formula & symmetry & system & method & remark & result \\
\hline
BaAl$_2$Sb$_2$O$_7$ & R32 & antisite Al on the Sb sublattice & HSE06 & further charges may be stable & (0/-2) CTL above the VBM 4.30 eV; (0/-2) CTL below the CBM 0.15 eV \\
hexagonal WSi$_2$ & - & Al substitutional on Si & r2SCAN with HSE06 band edges & Its formation energy is below zero at every Fermi level, so either the crystal takes up this defect in bulk, or a competing phase that would limit it isn't listed & acceptor ionization energy (0/-1) 0.00 eV; (0/-1) CTL below the CBM 0.44 eV \\
BaSb2O6 & P-31m & O vacancy & DD-RSH-CAM & further charges may be stable & (+2/0) CTL above the VBM 4.34 eV; (+2/0) CTL below the CBM 2.46 eV; acceptor ionization energy (0/-1) 6.13 eV; (-1/-2) CTL above the VBM 6.39 eV \\
Sm(SeO$_3$)Cl & Pnma & Mg substitutional on Sm & r2SCAN with HSE06 band edges & further charges may be stable; 4f levels left out & acceptor ionization energy (0/-1) 1.48 eV; (0/-1) CTL below the CBM 4.56 eV \\
inverse spinel MgGa$_2$O$_4$ & Imma & O self-interstitial & r2SCAN with HSE06 band edges & further charges may be stable & (+1/0) CTL above the VBM 1.26 eV; donor ionization energy (+1/0) 3.29 eV; (0/-2) CTL above the VBM 3.71 eV; (0/-2) CTL below the CBM 0.84 eV \\
Sr$_2$ZnPdO$_5$ & Cmc2$_1$ & N substitutional on O, Wyckoff site 4a, x = 0, y = 0.27, z = 0.03 & HSE06 & - & acceptor ionization energy (0/-1) 1.54 eV; (0/-1) CTL below the CBM 0.38 eV \\
Ruddlesden-Popper SrLa2Al2O7 & I4/mmm & Sr vacancy & r2SCAN with HSE06 band edges & - & (-1/-2) CTL above the VBM 1.08 eV; (-1/-2) CTL below the CBM 3.30 eV \\
Zn(NH$_3$)CO$_3$ & Pna2$_1$ & S substitutional on N & HSE06 & - & (+1/-1) CTL above the VBM 3.24 eV; (+1/-1) CTL below the CBM 2.56 eV \\
LiCuCO$_3$ & P2$_1$/c & Zn substitutional on Cu & r2SCAN with HSE06 band edges & - & (+1/0) CTL above the VBM 1.73 eV; donor ionization energy (+1/0) 1.83 eV; acceptor ionization energy (0/-1) 2.04 eV; (0/-1) CTL below the CBM 1.53 eV \\
Mg2GeO4 & Fd-3m & interstitial H & DD-RSH-CAM & - & (+1/-1) CTL above the VBM 5.92 eV; (+1/-1) CTL below the CBM 1.29 eV \\
K$_2$ZrGe$_2$O$_7$ & C2/c & Nb substitutional on Zr & HSE06 & - & (+1/0) CTL above the VBM 4.04 eV; donor ionization energy (+1/0) 1.90 eV; (0/-3) CTL above the VBM 5.17 eV; (0/-3) CTL below the CBM 0.77 eV \\
HfO2 & Pca21 & La on Hf's site next to Zr on Hf's site & PBE0 & the host may rearrange around La_Hf–Zr_Hf(+1); the host may rearrange around La_Hf–Zr_Hf(+2) & (+2/+1) CTL above the VBM 0.78 eV \\